Computed values

At the rev-vdW-DF2 level, AlGaRh₄Sc₂ [P4/mmm] shows a cell volume (8 atoms) of 119.5 Å³.
According to DFT-PBEsol, LiMnPO4 [R-3] (remark: not the ground state) has a cell volume (hexagonal axes, 42 atoms) of 495.3 Å³.
According to DFT-PBEsol, AgNi₃Pd₅ [I4mm] has a cell volume of 242.6 Å³ and a number of formula units Z of 2.
At the r2SCAN+rVV10 level, PdPtSb₂Se₂ [Pca2₁] shows a cell volume of 515.5 Å³ and a number of formula units Z of 4.
At the DFT-r2SCAN level, In₅Se [C2/m] shows a cell volume of 331.7 Å³ and a number of atoms in the cell of 12.
According to DFT-r2SCAN, CuIr₄P₃Y₂ [P4̄m2] has a cell volume (Z = 1) of 160.1 Å³ and a volume per atom of 16.01 Å³.
At the r2SCAN+rVV10 level, AgF₄Rh [P4̄2₁m] shows a cell volume (12 atoms) of 170.9 Å³.
According to DFT-r2SCAN, CuNa₂Se₄Ta [Fddd] has a cell volume (64 atoms) of 1710 Å³.
According to MACE-MPA-0 (machine-learned potential), BaMnO₆SrW [F4̄3m] has a cell volume of 567.7 Å³, a number of atoms in the cell of 40 and a volume per atom of 14.19 Å³.
According to PET-MAD-S 1.6+D3(BJ) (machine-learned potential), NiSi3P4 [I-42m] has a cell volume (16 atoms) of 271.7 Å³ and a volume per atom of 16.98 Å³.
At the DFT-r2SCAN level, Ac₂Mo₃Si₄ [P2₁/c] shows a cell volume of 367.9 Å³ and a number of formula units Z of 2.
At the mBEEF level, Cr₅Mo [Cmmm] shows a cell volume of 141.6 Å³ and a number of atoms in the cell of 12.
According to LAK, orthorhombic GeRh has a cell volume (8 atoms) of 125.6 Å³.
At the DFT-r2SCAN level, NOSb [I2₁2₁2₁] shows a cell volume of 238.8 Å³ and a number of atoms in the cell of 12.
According to DFT-PBE, Ga₃LiNa₂S₃Se₃ [P31m] has a cell volume of 240.8 Å³ and a number of atoms in the cell of 12.
At the DFT-PBE level, GeSn₂Te₃ [P3̄m1] shows a cell volume of 185.4 Å³ and a number of atoms in the cell of 6.
At the DFT-PBE level, Ag₃MnO₄ [P4̄3n] shows a cell volume of 232.5 Å³ and a number of formula units Z of 2.
According to r2SCAN+rVV10, ClOSc [R3̄m] has a cell volume (hexagonal axes, Z = 6) of 291.8 Å³.
According to PET-MAD-S 1.6 (machine-learned potential), C₆V₅Zr [P4/mmm] has a cell volume of 117.7 Å³, a number of formula units Z of 1 and a volume per atom of 9.806 Å³.
According to DFT-r2SCAN, HgSc₈ZnZr₂ [I4/mmm] has a cell volume of 553.5 Å³, a number of formula units Z of 2 and a volume per atom of 23.06 Å³.
According to DFT-r2SCAN, O₄TiV [Pmc2₁] has a cell volume of 131.6 Å³, a number of formula units Z of 2 and a volume per atom of 10.97 Å³.
At the DFT-r2SCAN level, LaPb₃Se₄ [Cmmm] shows a cell volume of 478.6 Å³ and a number of atoms in the cell of 16.
At the optB86b-vdW level, B₂H₆ [C2/m] shows a cell volume (16 atoms) of 146.2 Å³ and a volume per atom of 9.140 Å³.
According to DFT-r2SCAN, CuNb₅Sn₃ [P6₃/mcm] has a cell volume of 330.1 Å³ and a number of atoms in the cell of 18.
According to SevenNet-l3i5 (machine-learned potential), CdF₆MgRb₂ [Fm3̄m] has a cell volume of 636.4 Å³ and a number of formula units Z of 4.
According to DFT-r2SCAN, Ag2ZnSiSeTe3 [Cm] has a cell volume (Z = 2) of 454.4 Å³.
According to r2SCAN+rVV10, PtS₂Se₂Zr [R3̄m] has a cell volume (hexagonal axes) of 413.6 Å³ and a number of formula units Z of 3.
According to DFT-PBEsol, Al₈As₂Bi₂NPSb₂ [Pm] has a cell volume of 399.0 Å³ and a number of atoms in the cell of 16.
According to r2SCANh, Ga₃₆N₃₅P [P3m1] has a cell volume of 827.3 Å³, a number of atoms in the cell of 72 and a volume per atom of 11.49 Å³.
At the PET-OMat-S (machine-learned potential) level, CsRbLi2Br4 [Amm2] shows a cell volume of 549.7 Å³ and a number of formula units Z of 2.
At the DFT-PBEsol level, Mo₅Zr [Cmmm] shows a cell volume of 192.9 Å³ and a number of formula units Z of 2.
According to DFT-PBE, GeNbRh [Pnma] has a cell volume (Z = 4) of 187.8 Å³.